Computed values

compound	space group	system	theory	remark	result	lab value
bismuth selenobromide	No. 156	2D sheet, 4 monolayers	rVV10	doubtful	conduction band minimum below the vacuum level 4.70 eV	-
In3AlN2P2	No. 38	neutral V_{P} defect, 32 atoms per supercell	HISS	doubtful	M_tot per cell 0.250 μ_B; maximum local spin moment 0.023 μ_B	-
UIBrF	R3m	-	r²SCAN+rVV10	-	energy per unit area required to peel a layer from the bulk 12.7 meV Å⁻²; E_exf per atom 49 meV per atom; ionization potential (IP) of the isolated layer 4.65 eV	-
Mn4SiO4(TeO3)Cl2	No. 11	-	r²SCAN+U+rVV10	-	net spin moment 0.00 μB/atom	-
magnesium orthosilicate	No. 227	-	LDA	-	ΔEf -3.25 eV atom⁻¹	formation enthalpy -2133 kJ/mol (γ, 298 K)
Hf2ZrTi3Nb3Pd3	No. 35	-	optB86b-vdW	-	near-Fermi-level density of states (DOS, window half-width ≈ 0.4 eV) 0.990 states/eV per atom	-
AcCd5	P6/mmm	-	r²SCAN	-	energy width ΔE of the hyperbolic window 0.00 eV; interband ε2 averaged over 800–2500 nm 40	-
K2Ir(NH3)Cl5	No. 62	-	r²SCAN	-	per-atom electron population of the occupied K(3p) states 6.0; VBM-referenced center of mass of the occupied K 3p partial DOS -12.96 eV; per-atom electron population of the occupied Ir(5d) states 7.4; VBM-referenced center of mass of the occupied Ir 5d partial DOS -1.98 eV; per-atom electron population of the occupied N(2p) states 4.2; VBM-referenced center of mass of the occupied N 2p partial DOS -7.29 eV	-